First-principles data

crystal	space group	system	method	remark	result
TcO₂F	Imma	-	DFT (r2SCAN)	-	wavelength (dip in reflectance) 430 nm; reflectance (dip in reflectance) 11 %
HfZrNi2Pd2In2	P-4m2	-	DFT (r2SCAN)	-	states at the Fermi level per eV per atom of its element (Hf 5d) 0.85; states at the Fermi level per eV per atom of its element (Zr 4d) 1.03; states at the Fermi level per eV per atom of its element (Ni 3d) 0.78; states at the Fermi level per eV per atom of its element (Pd 4d) 0.32; states at the Fermi level per eV per atom of its element (In 5s) 0.025; states at the Fermi level per eV per atom of its element (In 5p) 0.41
beta-MoB₂	R-3m	Hf-on-Mo substitution (HfMo), substituted fraction x = 1/8	hybrid DFT (HSE06)	-	substitution energy -0.74 eV
Cs₂InBr₅ (cesium indium bromide)	P4/mmm	-	PET-MAD-S 1.6 (machine-learned potential)	-	volume 41.0 Å³ per atom
Ca2Au3In4	Pnma	-	DFT (r2SCAN)	-	elastic constant (C44) 32.0 GPa; elastic constant (C55) 18.8 GPa; elastic constant (C66) 29.7 GPa
KNbP₂O₈	C2/c	-	DFT (r2SCAN)	without LO-TO splitting	highest zone-center phonon frequency 1283 cm⁻¹
C₁₈H₁₈N₈NiO₂	P-1	-	r²SCAN+rVV10	-	formation energy -0.07 eV per atom
C4H12N2S2Zn	C2/c	-	r²SCAN + SOC	-	valence spin splitting 0.00 meV; valence spin splitting coefficient α 0.00 eV Å; conduction spin splitting 0.00 meV; conduction spin splitting coefficient α 0.00 eV Å